First-principles data

Calculations on cubic sodium hydride [Pm-3m, No. 221] with HSE06 yield a calculated minimum direct energy gap of 5.72 eV and a calculated SOC-corrected band gap of 1.88 eV.

Calculations on monoclinic PbMoP2O8 [C2/c, No. 15] with HSE06 yield a calculated minimum direct energy gap of 1.89 eV.

In experiments on BaCuSF (P4/nmm), the band gap is 3.2 eV (P4/nmm, 298 K, bulk, undoped). With LC-ωPBE, we obtain for BaCuSF [P4/nmm] (on the r2SCAN structure) a calculated minimum direct energy gap of 7.57 eV.

With HSE06, we obtain for triclinic C22H16O [P-1, No. 2] a calculated minimum direct energy gap of 2.72 eV and a calculated SOC-corrected band gap of 2.72 eV.